Simulation summary

HSE predicts that Y on Cd's site in CdS [P63mc] (site 2a at 0 0 0) has a transition level above valence band (+1/0) of 2.16 eV and a transition level below conduction band (+1/0) of 0.03 eV.
r²SCAN with HSE06 band edges predicts that a native Cd interstitial (Cdᵢ) in B1 CdO (remark: further charges may be stable) has a transition level above valence band (+2/+1) of 0.87 eV, a transition level below conduction band (+2/+1) of 0.03 eV, a transition level above valence band (+1/0) of 0.89 eV and a transition level below conduction band (+1/0) of 0.01 eV.
PBE0 predicts that F on O's site next to a vacancy of Si in HfSiO4 [I41/amd] (remark: the host may rearrange around F_O–v_Si(0); F_O–v_Si can rearrange into a lower defect) has a transition level above valence band (0/-3) of 3.18 eV.
HSE gives a native Ba interstitial (Baᵢ) in HfBaF₆ [Cmme, #67] (remark: further charges may be stable) a transition level above valence band (+2/+1) of 7.79 eV, a transition level below conduction band (+2/+1) of 1.73 eV, a transition level above valence band (+1/0) of 8.08 eV and a transition level below conduction band (+1/0) of 1.45 eV.
r²SCAN+rVV10 with HSE06 band edges predicts that a N-for-Se substitution (N_Se) in ordered Cd₀.₅Zn₀.₅Se [Cm, #8] (site 2a at 0.67 0 0.53) has a transition level above valence band (0/-1) of 0.08 eV and a transition level below conduction band (0/-1) of 1.77 eV.
r²SCAN with HSE06 band edges gives a Ge vacancy (V_Ge) in ordered Ge₀.₃₁₂₅Si₀.₆₈₇₅ [Cm, #8] (site 2a at 0.87 0 0.06) a transition level above valence band (0/-1) of 0.57 eV, a transition level below conduction band (0/-1) of 0.48 eV, a transition level above valence band (-1/-2) of 0.93 eV and a transition level below conduction band (-1/-2) of 0.12 eV.
HSE gives a Be-for-Al substitution (Be_Al) in zinc blende AlP a transition level above valence band (0/-1) of 0.14 eV and a transition level below conduction band (0/-1) of 2.15 eV.
HSE gives an O vacancy (V_O) in PtP₂O₆ [Pmna, #53] (site 8i at 0.11 0.26 0.83) (remark: further charges may be stable) a transition level above valence band (0/-1) of 3.28 eV, a transition level below conduction band (0/-1) of 1.11 eV, a transition level above valence band (-1/-2) of 4.07 eV and a transition level below conduction band (-1/-2) of 0.32 eV.
HSE predicts that Mg on In's site in Ca3In2As4 [Pnnm] has a transition level above valence band (0/-1) of 0.01 eV and a transition level below conduction band (0/-1) of 0.86 eV.
HSE predicts that a native O interstitial (Oᵢ) in Na₂LuMoO₈P [Ibca, #73] (remark: further charges may be stable) has a transition level above valence band (+2/+1) of 0.56 eV, a transition level below conduction band (+2/+1) of 5.15 eV, a transition level above valence band (+1/0) of 1.51 eV, a transition level below conduction band (+1/0) of 4.20 eV, a transition level above valence band (0/-2) of 3.58 eV and a transition level below conduction band (0/-2) of 2.13 eV.
r²SCAN with HSE06 band edges predicts that B vacancy in CaB4S7 [Pmn21] (site 4b at 0.25 0.17 0.39) (remark: further charges may be stable) has a transition level above valence band (-1/-2) of 1.71 eV, a transition level below conduction band (-1/-2) of 2.07 eV, a transition level above valence band (-2/-3) of 1.87 eV and a transition level below conduction band (-2/-3) of 1.90 eV.
HSE predicts that a Mn-for-Zn substitution (Mn_Zn) in GaInZnO₄ [R3m, #160] has a transition level above valence band (+3/+2) of 0.38 eV, a transition level below conduction band (+3/+2) of 2.65 eV, a transition level above valence band (+2/+1) of 0.64 eV, a transition level below conduction band (+2/+1) of 2.38 eV, a transition level above valence band (+1/0) of 2.10 eV and a transition level below conduction band (+1/0) of 0.93 eV.
HSE predicts that a Ta vacancy (V_Ta) in Ni₃Ta₂S₈ [Pbam, #55] has a transition level above valence band (+1/-1) of 0.79 eV, a transition level below conduction band (+1/-1) of 0.30 eV, a transition level above valence band (-1/-2) of 1.06 eV and a transition level below conduction band (-1/-2) of 0.03 eV.
HSE predicts that a Nb-for-Zr substitution (Nb_Zr) in Zr₂HfCa₃N₆ [C2/m, #12] has a transition level above valence band (+1/0) of 1.41 eV and a transition level below conduction band (+1/0) of 0.00 eV.
DD-RSH-CAM gives a Nb-for-Hf substitution (Nb_Hf) in pyrochlore Hf₂La₂O₇ [Fd3̄m, #227] a transition level above valence band (+1/0) of 4.72 eV, a transition level below conduction band (+1/0) of 2.48 eV and a transition level above valence band (-2/-3) of 6.33 eV.
r²SCAN with HSE06 band edges predicts that interstitial H in Cu2CdSiS4 [Pmn21] has a transition level above valence band (+1/-1) of 1.23 eV and a transition level below conduction band (+1/-1) of 1.11 eV.